Calculated properties

According to r2SCAN meta-GGA, the ytterbium silver phosphide YbAg₂P₂ (P-3m1) has a conventional cell volume (5 atoms) of 97.26 Å³. According to r2SCAN+D4, Mo₃S₄Br₄ (R3m) has a unit cell volume (hexagonal axes) of 762.6 Å³ and a number of atoms in the cell of 33. At the MACE-MPA-0 (machine-learned potential) level, intermetallic TiCuAl₂ (P4/mmm) (remark: doubtful: it relaxed to a cell whose proportions differ from the given one's by over 8%) shows a unit cell volume (4 atoms) of 58.19 Å³ and a volume per atom of 14.55 Å³. According to r2SCAN+rVV10, the cesium strontium tin telluride Cs₂SrSnTe₄ (I-42m) has a volume of the unit cell (16 atoms) of 664.6 Å³ and a volume per atom of 41.54 Å³. According to r2SCAN meta-GGA, the strontium magnesium aluminum nitride Sr₂MgAlN₃ (P-1) has a volume of the conventional unit cell of 217.1 Å³ and a number of atoms in the cell of 14. According to DFT (PBEsol), the vanadium chromium carbide VCrC₂ (P4/mmm) has a volume of the conventional unit cell of 33.88 Å³, a number of formula units Z of 1 and a volume per atom of 8.470 Å³. According to r2SCAN meta-GGA, intermetallic LiEuSn (Pnma) has a cell volume of 315.8 Å³ and a number of formula units Z of 4. At the r2SCAN+D4 level, NH₄PCl₄ (P-1) shows a cell volume of 368.2 Å³ and a number of formula units Z of 2. At the HSE06 hybrid DFT level, ScAuAl (P-62c) shows a conventional cell volume of 332.6 Å³, a number of formula units Z of 6 and a volume per atom of 18.48 Å³. According to DFT (PBEsol), intermetallic FePd₄Co₄ (C2/m) has a cell volume V (18 atoms) of 226.9 Å³ and a volume per atom of 12.61 Å³. At the HISS level, the niobium molybdenum silicide NbMoSi (P-62m) shows a cell volume (9 atoms) of 135.2 Å³. According to r2SCAN meta-GGA, Ba2Zn5O7 (Cmc21) has a cell volume (56 atoms) of 765.5 Å³. According to r2SCAN+rVV10, the barium lead tantalum sulfide BaPbTa₂S₆ (P4/mmm) has a unit cell volume (Z = 1) of 223.8 Å³. According to SevenNet-l3i5 (machine-learned potential), intermetallic CoFe (P-6m2) has a volume of the conventional unit cell (Z = 1) of 22.07 Å³. At the vdW-DF-C09 level, the lithium palladium sulfide Li₂PdS₂ (Cmc2₁) shows a unit-cell volume of 317.7 Å³ and a number of atoms in the cell of 20. According to PET-OMat-S (machine-learned potential), the potassium magnesium manganese fluoride K₂MgMnF₆ (C2/m) has a volume of the conventional unit cell of 289.7 Å³ and a number of atoms in the cell of 20. At the r2SCAN+D4 level, LiHSe (Ama2) shows a unit cell volume of 216.3 Å³ and a number of formula units Z of 4. According to MACE-MPA-0 (machine-learned potential), ZnGe2O5 (C2/c) has a unit cell volume (32 atoms) of 376.7 Å³. At the DFT (PBEsol) level, intermetallic TiFeCo₄ (F-43m) shows a volume of the unit cell (Z = 4) of 274.8 Å³. At the HISS level, W₂SiC (Imm2) shows a unit cell volume of 99.74 Å³ and a number of atoms in the cell of 8. At the HSE06 hybrid DFT level, AuInGeS4 (I-4) shows a unit cell volume of 341.2 Å³ and a number of atoms in the cell of 14. According to DFT-LDA, intermetallic NiCu₂Al (I4/mmm) has a unit cell volume (8 atoms) of 89.47 Å³. At the SevenNet-0 (machine-learned potential) level, ordered Hf₃Al₀.₅Ga₀.₅N (Amm2) shows a volume of the conventional unit cell (20 atoms) of 335.0 Å³. At the rVV10 level, SnTa₂Te₅Se (Cm) shows a unit cell volume of 531.8 Å³ and a number of atoms in the cell of 18.